According to r2SCAN, DyMgSn (I4/mmm) has a T_c (μ* = 0.10, no 4f moments) of 0.00 K and a T_c (μ* = 0.16, no 4f moments) of 0.00 K.